{"compound": "Nb2Re2S7Te", "space_group": "Pm, monoclinic", "method": "r²SCAN+D3(BJ)", "conventional cell volume [Å³]": 230.8, "number of formula units Z": 1}
{"compound": "Mo3Te5", "space_group": "P-1, triclinic", "method": "r²SCAN+rVV10", "unit cell volume (Z = 2) [Å³]": 437.4}
{"compound": "SrNiF4", "space_group": "Cmc21", "method": "r²SCAN+U", "cell volume [Å³]": 321.8, "number of atoms in the cell": 24}
{"compound": "CsHg2Cl5", "space_group": "P21/m, monoclinic", "method": "r²SCAN+rVV10", "conventional cell volume (Z = 2) [Å³]": 463.7}
{"compound": "tungsten phosphide", "space_group": "P-6m2, hexagonal", "method": "SevenNet-l3i5 (machine-learned potential)", "volume of the conventional unit cell (Z = 1) [Å³]": 28.93}
{"compound": "HfZrRu2Sn2", "space_group": "P-4m2, tetragonal", "method": "GGA-PBEsol", "volume of the unit cell [Å³]": 124.4, "number of formula units Z": 1}
{"compound": "In2Cu", "space_group": "I4/mmm, tetragonal", "method": "GGA-PBE", "unit-cell volume [Å³]": 126.4, "number of formula units Z": 2}
{"compound": "LaScPd2InGa", "space_group": "P2/m, monoclinic", "method": "GGA-PBEsol", "volume of the unit cell [Å³]": 246.1, "number of formula units Z": 2}